Crystal & Symmetry & Functional & Result \\
\hline
Nb$_{3}$W$_{2}$ & R$\bar{3}$m, no. 166 & DFT (LDA) & cell volume V (hexagonal axes) 243.6 Å³; number of formula units Z 3 \\
Hf$_{3}$S$_{4}$Se$_{2}$ & P31m, no. 157 & rev-vdW-DF2 & cell volume 208.1 Å³; number of atoms in the cell 9 \\
CaLu$_{2}$O$_{4}$ & Fd$\bar{3}$m, no. 227 & hybrid DFT (HSE06) & volume of the conventional unit cell (Z = 8) 844.0 Å³ \\
HfVSeTe$_{3}$ & Pm, no. 6 & r2SCAN+rVV10 & volume of the unit cell 161.6 Å³; number of formula units Z 1 \\
InCu & Pm$\bar{3}$m, no. 221 & DFT (PBEsol) & cell volume V (2 atoms) 33.53 Å³; volume per atom 16.77 Å³ \\
Ta$_{3}$Sb & Pm$\bar{3}$m, no. 221 & DFT (PBEsol) & volume of the unit cell 72.40 Å³; number of atoms in the cell 4; volume per atom 18.10 Å³ \\
Co$_{2}$PtPd & P4/nmm, no. 129 & DFT (LDA) & unit cell volume (8 atoms) 99.31 Å³ \\
TaW$_{4}$Mo$_{4}$ & I4/mmm, no. 139 & EAM (force field) & cell volume (Z = 2) 288.5 Å³ \\
δ-TiH$_{2}$ & - & DFT (r2SCAN) & volume of the unit cell (Z = 4) 85.68 Å³ \\
Mg$_{2}$Sc$_{2}$Au$_{2}$AgZn & P$\bar{4}$m2, no. 115 & rVV10 & unit cell volume 151.0 Å³; number of atoms in the cell 8 \\
C$_{11}$H$_{12}$FAtN$_{4}$O$_{3}$ & P1, no. 1 & DFT (LDA) & unit-cell volume (32 atoms) 301.7 Å³; volume per atom 9.428 Å³ \\
B2 CsBr & - & DFT (PBE) & conventional cell volume (Z = 1) 84.24 Å³ \\
(NF$_{3}$)(BrF$_{5}$) & Cmc2$_{1}$, no. 36 & r2SCAN+D4 & unit-cell volume (40 atoms) 574.4 Å³ \\
ordered Mg$_{0.75}$Zn$_{0.25}$O & Pm$\bar{3}$m, no. 221 & PBE+D3 & unit cell volume (8 atoms) 76.14 Å³; volume per atom 9.518 Å³ \\
Sr$_{4}$IrPt$_{3}$Si$_{4}$ & I$\bar{4}$2m, no. 121 & DFT (r2SCAN) & volume of the unit cell (24 atoms) 593.5 Å³ \\
CsRbTe & P4/nmm, no. 129 & r2SCAN+rVV10 & unit-cell volume (6 atoms) 294.1 Å³ \\